r²SCAN+rVV10 predicts that L21 Pd2TiIn has a unit cell volume of 259.2 Å³, a number of atoms in the cell of 16 and a volume per atom of 16.20 Å³.
r2SCAN gives Sr2CaLaPt in #123 a unit cell volume of 209.3 Å³ and a number of formula units Z of 1.
rev-vdW-DF2 predicts that PtNb2S6 in #12 has a unit cell volume of 344.9 Å³ and a number of formula units Z of 2.
PBE predicts that Y3Sn in #221 has a unit cell volume (Z = 1) of 113.0 Å³.